Crystal & Symmetry & System & Theory & Remark & Conduction-band effective mass [mₑ] \\
\hline
triclinic (C4H8O2S2)(C4H6O4) & No. 2 & - & r2SCAN+rVV10 & - & 2.80 \\
monoclinic F6SrTe & No. 12 & - & HSE06 & doubtful & 1.09 \\
cubic methane & No. 217 & at a pressure of 0.5 GPa & vdW-DF & - & 0.66 \\
monoclinic Br5In3Tl2 & No. 12 & - & r2SCAN+rVV10 & - & 0.30 \\
orthorhombic AlS4ScZn & No. 74 & - & r²SCAN & - & 0.41 \\
CsErMnCl6 & P312 & - & r2SCAN+U+rVV10 & - & 5.90 \\
monoclinic Na2PbS4Zn2 & No. 12 & - & PBEsol & - & 0.71 \\
monoclinic AgNa3Te6U2 & No. 12 & - & r2SCAN+rVV10 & - & 2.70 \\
triclinic ordered Sr0.5Ca0.5AlSiN3 & No. 1 & - & r²SCAN & - & 1.80 \\
NaScO2 & R-3m & on the lattice of NaYbO2 & PBEsol & - & 1.44 \\
half-Heusler GePtTi & No. 216 & under +3.6% shear between [001] and [110] & LDA & doubtful & 0.53 \\
orthorhombic CuS5Sr2U & No. 36 & - & r²SCAN & - & 9.80 \\
orthorhombic C4H10N2O2 & No. 62 & -0.8% biaxial strain parallel to (100) & HSE06+D3 & - & 2.07 \\
hexagonal AgAuI2 & No. 194 & - & r²SCAN & - & 0.26 \\
trigonal Br6InRbSn & No. 149 & - & r2SCAN+rVV10 & - & 0.86 \\
rhombohedral ordered ZnSe0.4Te0.6 & No. 160 & - & LDA & - & 0.09 \\